Computed values

r2SCAN meta-GGA predicts that orthorhombic AuLa4LiO8 (Cmmm, orthorhombic) has a rigidity modulus of 56.2 GPa, a modulus of elasticity in tension of 146 GPa, a transverse contraction ratio of 0.30, a ρ of 7.13 g/cm³, an incompressibility K of 123 GPa and an elastic anisotropy index Aᵁ of 0.99.
r2SCAN meta-GGA gives tetragonal GaMoNb (I4mm, tetragonal) a rigidity modulus of 93.8 GPa, a modulus of elasticity in tension of 242 GPa, a transverse contraction ratio of 0.29, a ρ of 8.82 g/cm³, an incompressibility K of 192 GPa and an elastic anisotropy index Aᵁ of 0.15.
r2SCAN meta-GGA gives YMnFeGe2 (I-4m2) a rigidity modulus of 64.8 GPa, a modulus of elasticity in tension of 159 GPa, a transverse contraction ratio of 0.23, a ρ of 6.66 g/cm³, an incompressibility K of 96.4 GPa and an elastic anisotropy index Aᵁ of 0.11.
r2SCAN meta-GGA predicts that tetragonal GaNbZr (I4/mmm, tetragonal) has a rigidity modulus of 48 GPa and a modulus of elasticity in tension of 130 GPa.
r2SCAN+U gives orthorhombic NiSO4 (Cmcm, orthorhombic) a rigidity modulus of 59.0 GPa, a modulus of elasticity in tension of 146 GPa, a transverse contraction ratio of 0.24, a ρ of 4.00 g/cm³, an incompressibility K of 87.5 GPa and an elastic anisotropy index Aᵁ of 0.42. In the lab, it shows a density of 4.01 g/cm³ (orthorhombic (I), X-ray density, X-ray diffraction).
r2SCAN meta-GGA predicts that ZrTi4Ru (C2/m) has a rigidity modulus of 65.5 GPa, a modulus of elasticity in tension of 169 GPa, a transverse contraction ratio of 0.29, a ρ of 6.16 g/cm³, an incompressibility K of 132 GPa and an elastic anisotropy index Aᵁ of 0.04.
r2SCAN meta-GGA gives monoclinic TcFe10Cu7O24 (C2/m, monoclinic) a rigidity modulus of 61 GPa and a modulus of elasticity in tension of 165 GPa.
r2SCAN meta-GGA gives monoclinic NiMnY2Si2 (P21/m, monoclinic) a rigidity modulus of 65 GPa and a modulus of elasticity in tension of 159 GPa.
r2SCAN meta-GGA predicts that trigonal Ru2ZnSr3O9 (P-3m1, trigonal) has a rigidity modulus of 77.2 GPa, a modulus of elasticity in tension of 200 GPa, a transverse contraction ratio of 0.29, a ρ of 6.10 g/cm³, an incompressibility K of 162 GPa and an elastic anisotropy index Aᵁ of 0.03.
r2SCAN meta-GGA gives hexagonal AuCaSi (P-6m2, hexagonal) a rigidity modulus of 32.6 GPa, a modulus of elasticity in tension of 84.4 GPa, a transverse contraction ratio of 0.30, a ρ of 6.72 g/cm³, an incompressibility K of 55.8 GPa and an elastic anisotropy index Aᵁ of 1.8.
DFT-LDA gives Y3SiN2 (P63/mmc) a rigidity modulus of 88 GPa and a modulus of elasticity in tension of 216 GPa.
r2SCAN meta-GGA predicts that MgFeCo (Imma) has a rigidity modulus of 66 GPa and a modulus of elasticity in tension of 165 GPa.